DFT results

Task: estimate the MACE-MPA-0 (machine-learned potential) result for Pb2GeSiO8 [Cmm2].
Answer: unit cell volume 277.9 Å³ and number of formula units Z 2

Q: What does DFT (r2SCAN) give for Hf3TaRh2 [P4/mmm, tetragonal]?
A: The unit cell volume is 108.2 Å³ and the number of formula units Z is 1.

Task: estimate the PET-OMat-S (machine-learned potential) result for TiZrGeSi3 [C222, orthorhombic].
Answer: unit cell volume 383.8 Å³ and number of formula units Z 4

Task: estimate the DFT (r2SCAN) result for H-form phosphoric anhydride.
Answer: unit cell volume (hexagonal axes, Z = 6) 1454 Å³

Q: What does MS2 give for ω-titanium?
A: The unit cell volume is 50.89 Å³ and the number of atoms in the cell is 3.

Q: What does r2SCAN+U give for LiWO2 [C2/c]?
A: The unit cell volume is 157.4 Å³, the number of formula units Z is 4 and the volume per atom is 9.840 Å³.

Task: estimate the DFT (r2SCAN) result for fcc platinum.
Answer: unit cell volume (4 atoms) 61.14 Å³

Q: What does r2SCAN+rVV10 give for NbW2MoS8 [P3m1]?
A: The unit cell volume (Z = 1) is 221.2 Å³.

Task: estimate the hybrid DFT (HSE06) result for Cs2SI4 [I4/mmm].
Answer: unit cell volume (Z = 2) 746.7 Å³

Task: estimate the OFR2 result for Ca2AgGa [Fm-3m, cubic].
Answer: unit cell volume 381.0 Å³ and number of atoms in the cell 16

Task: estimate the MACE-MPA-0 (machine-learned potential) result for AlGa3P2As2 [Pm].
Answer: unit cell volume 178.3 Å³ and number of formula units Z 1

Q: What does DFT (r2SCAN) give for BaSiH2 [Pnma, orthorhombic]?
A: The unit cell volume (16 atoms) is 292.5 Å³ and the volume per atom is 18.28 Å³.